C<sub>22</sub>H<sub>24</sub>Cd<sub>2</sub>N<sub>10</sub>O<sub>12</sub>S<sub>2</sub> [No. 2] by r2SCAN+rVV10 -> E above hull 447 meV per atom, energy of cohesion 4.57 eV per atom, density ρ 2.00 g cm⁻³
normal spinel MgAl<sub>2</sub>O<sub>4</sub>, substitutional N on the O site (N<sub>O</sub>) by HSE06 -> zero-phonon energy for electron capture at a centre of charge 0 4.44 eV, relaxation energy E<sub>rel</sub> (electron capture, initial charge 0) 1.55 eV, mean phonon energy ħω for electron capture at q = 0 79 meV, S (Huang–Rhys, lower bound) for e⁻ capture at q = 0 19.6, classical electron capture barrier ΔE<sub>b</sub> (initial charge 0) 1.34 eV, emission peak energy for radiative electron capture in charge state 0 2.88 eV
K3Pm2TmTe6 [C2/m] by r2SCAN+rVV10 (remark: 4f levels left out) -> E above hull 3 meV per atom, density ρ 5.21 g cm⁻³, energy of formation including the spin-orbit interaction -1.642 eV per atom
AgAuSn4Bi6 [P1] by HISS -> D(E) averaged from about 0.4 eV below to about 0.4 eV above E<sub>F</sub> 0.119 states/eV per atom, AgSn<sub>2</sub>Bi<sub>3</sub>–AuSn<sub>2</sub>Bi<sub>3</sub> mixing energy (Cc endmembers as reference) 0.712 meV per atom
Rh<sub>2</sub>In<sub>2</sub>Ga [No. 71] by r²SCAN -> bulk modulus K 135 GPa
Cs2PbCo3F12 [P-1] by r2SCAN+U -> width of the fully spin-polarized energy window below the VBM 0.68 eV, absolute difference between majority- and minority-spin CBM energies 0.02 eV
Pd<sub>8</sub>PtGe<sub>2</sub> [No. 12] by r²SCAN -> Fermi-level density of states g(E<sub>F</sub>) in the presence of SOC 0.52 per eV per atom
Cs<sub>3</sub>TeF<sub>8</sub> [No. 121] by r²SCAN -> electron mass m* in the basal (ab) plane 18 m_e, electron effective mass along the c axis 14 m_e
15R-ZnS, under uniaxial strain of +3.6% in the [11-20] direction by r²SCAN -> mean transverse strain ε<sub>trans</sub> -1.064 %
CaMnB<sub>4</sub> [No. 65] by r²SCAN -> shear modulus of elasticity 181 GPa, Young's modulus 399 GPa, Poisson ratio (ν) 0.10, density ρ 3.96 g cm⁻³, bulk modulus 166 GPa, universal anisotropy 0.10
K4GeSiSe6 [P1] by r2SCAN+rVV10 -> d<sub>NN</sub>(Si–Se) 2.22 Å, d<sub>NN</sub>(Ge–Se) 2.30 Å, d<sub>NN</sub>(K–Se) 3.26 Å
AlAs0.6875P0.3125/In0.625Al0.375P on GaP0.8125Sb0.1875(001) by HSE06 + spin-orbit coupling -> conduction band offset of In<sub>0.625</sub>Al<sub>0.375</sub>P with respect to AlAs<sub>0.6875</sub>P<sub>0.3125</sub> 0.171 eV, valence band offset of AlAs<sub>0.6875</sub>P<sub>0.3125</sub> with respect to In<sub>0.625</sub>Al<sub>0.375</sub>P -0.077 eV, theoretical band gap E<sub>g</sub> of AlAs<sub>0.6875</sub>P<sub>0.3125</sub> 1.947 eV, theoretical band gap E<sub>g</sub> of In<sub>0.625</sub>Al<sub>0.375</sub>P 2.041 eV
Ir<sub>2</sub>MnTe<sub>6</sub> [No. 12] by PBEsol -> total magnetic moment per atom 0.20 μ_B/atom
Mn<sub>2</sub>FeAl<sub>8</sub> [No. 63], non-spin-polarized by r²SCAN -> ΔH<sub>f</sub> -0.14 eV per atom
scheelite-type LaAsO<sub>4</sub>(101), terminated by La over O, from the bulk band edges by r²SCAN -> surface ionisation energy 5.89 eV
Ra<sub>2</sub>UPuO<sub>6</sub> [No. 225] by r2SCAN+U -> absolute value of the spin moment μ<sub>S</sub> at the U site (SOC included) 0.88 μ_B, absolute value of the spin moment μ<sub>S</sub> at the Pu site (SOC included) 4.14 μ_B